Simulation summary

| Compound | Symmetry | Theory | Remark | Magnetic moment [μB/formula unit] |
|---|---|---|---|---|
| Ce2SnAt2 | R-3m, No. 166 | r2SCAN+rVV10 | - | 0.00 |
| Na13Pb2 | P-1, No. 2 | r2SCAN meta-GGA | - | 0.00 |
| CaSb2F12 | R-3, No. 148 | r2SCAN+rVV10 | - | 0.00 |
| SrThRu8P24 | Pm-3, No. 200 | r2SCAN meta-GGA | - | 0.00 |
| La5Ga3 | I4/mcm, No. 140 | r2SCAN meta-GGA | - | 1.57 |
| FeNi7 | P-6m2, No. 187 | r2SCAN meta-GGA | - | 8.17 |
| TaTiFe4 | F-43m | AM05 | - | 4.78 |
| cobalt(III) phosphate | Pca2_1, No. 29 | r2SCAN+U | - | 0.00 |
| CuVP2O8 | P2_1/m, No. 11 | r2SCAN meta-GGA | - | 0.00 |
| Bi2SbO2S2F | I4mm, No. 107 | r2SCAN+rVV10 | - | 0.00 |
| strontium metasilicate | P-1, No. 2 | PBE0 | - | 0.00 |
| Ta2VN5 | P6_3/mmc, No. 194 | r2SCAN meta-GGA | - | 0.00 |
| CrNiB3 | Cmcm, No. 63 | r2SCAN meta-GGA | - | 0.00 |
| K2Na3OsO6 | C2/m, No. 12 | r2SCAN meta-GGA | - | 0.00 |
| TiNi3Al4 | I4/mmm, No. 139 | HSE06 hybrid DFT | another spin order may be lower | 1.98 |
| Gd3GaO6 | Cmc2_1, No. 36 | PBE+U | other calculations of this phase find no net moment | 21.0 |
| LaPd2Ga2 | P4/nmm, No. 129 | r2SCAN meta-GGA | - | 0.00 |
| Sc6Tl2O | Fm-3m | r2SCAN meta-GGA | - | 3.97 |
| KPbInMoO6 | R3, No. 146 | r2SCAN meta-GGA | - | 0.00 |
| HfTiZr4Ga4 | P4/m, No. 83 | HISS | another spin order may be lower | 4.39 |
| ZrGeTe3Se | Cmc2_1, No. 36 | r2SCAN+rVV10 | - | 0.00 |
| B2 TiCo | Pm-3m | HSEsol | - | 0.89 |
| Rb3MgH5 | I4/mcm, No. 140 | r2SCAN meta-GGA | - | 0.00 |
| KNaV2N4 | Pmma, No. 51 | r2SCAN+rVV10 | - | 0.00 |